Calculated properties

## MgO (space group P4/mmm)
rev-vdW-DF2 results
volume of the unit cell: 32.15 Å³
number of formula units Z: 1